{"compound": "CaZnGe", "space_group": "P4/nmm", "method": "DFT (r2SCAN)", "volume of the unit cell (6 atoms) [Å³]": 125.8, "volume per atom [Å³]": 20.96}
{"compound": "Co3 Ti1", "space_group": "R-3m", "method": "EAM (force field)", "volume of the unit cell (hexagonal axes, 12 atoms) [Å³]": 151.5}
{"compound": "F6 Hg1 Sn1", "space_group": "R-3", "method": "r2SCAN+rVV10", "volume of the unit cell (hexagonal axes) [Å³]": 348.2, "number of formula units Z": 3}
{"compound": "Cs2KCoF6", "space_group": "Fm-3m", "method": "r2SCAN+rVV10", "volume of the unit cell (40 atoms) [Å³]": 680.4}
{"compound": "rhenium sulfide selenide", "space_group": "F-43m", "method": "r2SCAN+rVV10", "volume of the unit cell [Å³]": 898.1, "number of atoms in the cell": 48}
{"compound": "ordered BaSi1.5Ge0.5", "space_group": "Imm2", "method": "PET-OMAD-S (machine-learned potential)", "volume of the unit cell (12 atoms) [Å³]": 303.9}
{"compound": "BiO2", "space_group": "P42/mnm", "method": "DFT (PBEsol)", "volume of the unit cell (6 atoms) [Å³]": 91.74}
{"compound": "zirconium ditelluride", "space_group": "R-3m", "method": "HSE06+D3(BJ)", "volume of the unit cell (hexagonal axes, Z = 3) [Å³]": 261.5}
{"compound": "Br2 Ca3 Fe2 O5", "space_group": "Cmmm", "method": "r2SCAN+rVV10", "volume of the unit cell (24 atoms) [Å³]": 391.2, "volume per atom [Å³]": 16.30}
{"compound": "Si1 Te2 Yb4", "space_group": "I-42d", "method": "DFT (r2SCAN)", "volume of the unit cell [Å³]": 766.1, "number of formula units Z": 4, "volume per atom [Å³]": 27.36}
{"compound": "Mg5 S1 Te5 Zn1", "space_group": "P3m1", "method": "hybrid DFT (HSE06)", "volume of the unit cell (12 atoms) [Å³]": 371.5}
{"compound": "K2PdSe10", "space_group": "Pbam", "method": "BEEF-vdW", "volume of the unit cell [Å³]": 1680, "number of formula units Z": 4}
{"compound": "In3GaO6", "space_group": "R3", "method": "DFT (PBE)", "volume of the unit cell (hexagonal axes) [Å³]": 371.1, "number of atoms in the cell": 30, "volume per atom [Å³]": 12.37}
{"compound": "Hf1 N3 Ti2", "space_group": "Immm", "method": "PET-OMat-S (machine-learned potential)", "volume of the unit cell (Z = 2) [Å³]": 124.9, "volume per atom [Å³]": 10.40}
{"compound": "MgHg3SeSTe2", "space_group": "Cm", "method": "MS-B86bl", "volume of the unit cell (16 atoms) [Å³]": 494.5, "volume per atom [Å³]": 30.91}
{"compound": "Al1 Li2 S3 Se1 Y1", "space_group": "Pm", "method": "DFT (r2SCAN)", "volume of the unit cell [Å³]": 151.8, "number of formula units Z": 1}